Formula	Space group	Theory	Result
yttrium magnesium scandium sulfide Y$_{3}$MgSc$_{3}$S$_{8}$	R-3m	r²SCAN	field gradient Vzz (Y) -0.97 ×10²¹ V/m²; field gradient's asymmetry (Y) 0.52; field gradient Vzz (Mg) 0.09 ×10²¹ V/m²; field gradient's asymmetry (Mg) 0.00; quadrupole coupling size (Mg) 0.412 MHz; highest NQR line (Mg) 0.124 MHz
cesium lithium titanium antimonide Cs$_{2}$LiTiSb$_{2}$	Ibam	r2SCAN+rVV10	field gradient Vzz (Cs) -1.58 ×10²¹ V/m²; field gradient's asymmetry (Cs) 0.02; quadrupole coupling size (Cs) 0.131 MHz; highest NQR line (Cs) 0.028 MHz; field gradient Vzz (Li) 0.091 ×10²¹ V/m²; field gradient's asymmetry (Li) 0.90